tetragonal Zn5NiTi2 (space group I4/mmm), under biaxial strain of -1% in the (110) plane | DFT-r2SCAN | average volume per atom: 13.8 Å^3/atom
trigonal NbTaPbO6 (space group P-31c) | DFT-r2SCAN | theoretical min. direct gap (incl. SOC): 2.76 eV
tetragonal Ni4Y2Ge3Sb (space group P-4m2) | DFT-r2SCAN | shortest Ni–Ge bond length: 2.33 Å | shortest Ni–Sb bond length: 2.46 Å | shortest Y–Ni bond length: 3.07 Å
trigonal PtTaSe4 (space group P-3m1), SL with (m, n) = (1, 1) | optB88-vdW | average volume per atom: 23.1 Å^3/atom
KCuHfSe2S (space group Cmcm) | DFT-HSE06 | theoretical E_gap: 1.33 eV
hexagonal Rh2MgBa3O9 (space group P63/mmc) | DFT-r2SCAN (remark: without LO-TO splitting) | ω_max(Γ): 727 1/cm
orthorhombic Sn2Si4C3Ge3 (space group Pmm2), under biaxial strain of +2% in the (010) plane | DFT-r2SCAN (remark: doubtful: the gap is so narrow that the bands may be crossed or inverted) | theoretical lowest direct band-gap energy E_dir: 0.231 eV
orthorhombic BiBaO2I (space group Pnma) | HSE06+D3 | net magnetization: 0.00 Bohr magnetons per atom
BaSrZn2O2Te2 (space group P3m1) | r2SCAN shifted to the HSE06 gap | long-wavelength index of refraction: 2.33 | ion-clamped dielectric constant: 5.42 | refractive index at 589 nm: 2.48 | long-wavelength birefringence: 0.205 | 589 nm birefringence: 0.285 | Abbe's number: 11
RhIn2 (space group I4/mcm), neutral In-on-Rh antisite, 24-atom cell, Rh-rich | DFT-r2SCAN | defect formation energy: 2.79 eV
tetragonal SnGa2Ag9 (space group P4/mmm) | DFT-r2SCAN | modulus of rigidity (G): 22.8 GPa | E-modulus: 63.2 GPa | lateral contraction ratio ν: 0.39 | theoretical density: 9.67 g/cm³ | hydrostatic bulk modulus: 93.9 GPa | A^U: 1.6
monoclinic Cr2CoSe3S (space group Cm) | DFT-r2SCAN | energy above the convex hull: 43 meV per atom | atomisation energy per atom: 3.90 eV/atom | theoretical density: 5.58 g/cm³
tetragonal Pt4TaLa2Ge3 (space group P-4m2) | DFT-r2SCAN | average volume per atom: 19.8 Å^3/atom
tetragonal BaS2 (barium disulfide) (space group I4/mcm) | r2SCAN+rVV10 shifted to the HSE06 gap | long-wavelength index of refraction: 2.23 | ion-clamped dielectric constant: 4.97 | refractive index at 589 nm: 2.34 | long-wavelength birefringence: 0.175 | 589 nm birefringence: 0.197 | threshold energy for direct absorption of 1 per micrometer: 2.91 eV
orthorhombic AlIrLa (space group Pnma) | DFT-r2SCAN | aluminum 3p occupation number per atom: 1.9 | occupied Al 3p band center relative to the Fermi level: -2.80 eV
ZrSiTe/BiOI monolayer junction | r2SCAN+rVV10 | ideal work of separation (unrelaxed): 0.226 J m-2 | interfacial spacing: 3.74 Å | contact work function: 4.91 eV | vacuum level shift on adding the 2D layer: -0.0297 eV
D022 vanadium trialuminide (space group I4/mmm), Co dopant on an Al site (Co_Al) (site 2 of 2), 1 of 27 replaced | DFT-HSE06 | electron spin polarization in an energy window around EF: -69.24 % | M_tot per cell: 4.434 Bohr magnetons | maximum site-projected spin moment: 1.722 Bohr magnetons
triclinic GaLu7Gd8O24 (space group P-1) | DFT-r2SCAN (remark: the magnetic order is undecided) | maximum local moment m_max: 6.85 Bohr magnetons | μ_0M_s: 0.00 T | min(E_non-FM) − EFM: -1 meV per magnetic atom
orthorhombic Al5PtPdSr (space group Imm2) | DFT-r2SCAN | Vzz at the Sr nucleus: 7.30 ×10²¹ V/m² | strontium electric field gradient (EFG) asymmetry parameter: 0.21 | unsigned quadrupole coupling constant (QCC) of Sr: 53.8 MHz | position of the highest-frequency peak in the strontium NQR spectrum: 8.94 MHz | Vzz at the Pd nucleus: -0.58 ×10²¹ V/m²
amorphous ZrO2, interstitial Fe, mean over sites | DFT-HSE06 (remark: this method failed its lab check; a learned potential made the glass) | trap depth Ec − Et (4+/3+): 4.60 eV | trap level Et − Ev (3+/2+): 1.97 eV | trap depth Ec − Et (3+/2+): 3.24 eV | trap level Et − Ev (2+/1+): 3.67 eV | trap depth Ec − Et (2+/1+): 1.54 eV
monoclinic NbZr2C2 (space group C2/m) | DFT-r2SCAN | mean imaginary part of the interband dielectric function from 800 to 2500 nm: 30
2H-barium nickel trioxide, under biaxial strain of +1.5% in the (10-10) plane | HSE06+BSE | EX (lowest bright state): 2.699 eV
rhombohedral ZrY2CaO6 (space group R3) | DFT-r2SCAN | Fröhlich coupling constant α for electrons: 2.39 | conduction-band polaron binding energy: 188 meV | average energy of the polar longitudinal-optic modes: 76 meV
cubic SnCoIrMn (space group F-43m) | DFT-r2SCAN | elastic modulus C12: 157.7 GPa | elastic modulus C44: 109.4 GPa | maximum site-projected spin moment: 3.738 Bohr magnetons | Poisson's ratio νH in the Hill approximation: 0.326 | polycrystalline longitudinal sound velocity: 4.822 km/s | shear sound speed (polycrystalline): 2.451 km/s
cubic TcThBa2O6 (space group Fm-3m) | DFT-r2SCAN | shortest Tc–O bond length: 2.02 Å | shortest Th–O bond length: 2.28 Å | shortest Ba–O bond length: 3.04 Å
monoclinic Ba4AsPCl2 (space group P2/m) | r2SCAN+rVV10 | energy above the convex hull: 1 meV per atom | atomisation energy per atom: 4.28 eV/atom | theoretical density: 4.27 g/cm³
monoclinic CoRb2Br2F2 (space group C2/m) | r2SCAN+U+rVV10 | unsigned quadrupole coupling constant (QCC) of Co: 102 MHz | position of the highest-frequency peak in the cobalt NQR spectrum: 21.7 MHz | Vzz at the Br nucleus: -10.2 ×10²¹ V/m² | bromine electric field gradient (EFG) asymmetry parameter: 0.57 | unsigned quadrupole coupling constant (QCC) of Br: 75.9 MHz | position of the highest-frequency peak in the bromine NQR spectrum: 40.0 MHz
monoclinic GaPSe4 (space group P21/c) | r2SCAN+rVV10 | formation energy: -0.35 eV/atom
TaNb6Pt (space group Amm2) | DFT-r2SCAN | R(450 nm): 56 % | R(550 nm): 65 % | R(633 nm): 68 % | R(650 nm): 68 %
HfTiS4 (space group C2/m), sheet, 1 layer | HSE06+D3 | cleavage energy: 0.26 J m-2
cubic Zn3Sc3N (space group Fd-3m), (100) surface | DFT-r2SCAN | γ_surf: 1.80 J m-2
orthorhombic Bi2ZrCs2 (space group Ibam) | r2SCAN+rVV10 | theoretical min. direct gap (incl. SOC): 0.42 eV